{"compound": "In₃Pt₂Sc₃", "space_group": "P6̄2m", "method": "r2SCAN", "Vzz at the Sc nucleus [×10²¹ V/m²]": 3.92, "asymmetry parameter η of the Sc EFG tensor": 0.36, "unsigned quadrupole coupling constant (QCC) of Sc [MHz]": 20.9, "max. NQR freq. (Sc) [MHz]": 4.41, "Vzz at the In nucleus [×10²¹ V/m²]": -9.67, "asymmetry parameter η of the In EFG tensor": 0.61}
{"compound": "AuCd₄La₂Rh", "space_group": "Amm2", "method": "r2SCAN", "atomic volume [Å^3/atom]": 23.6}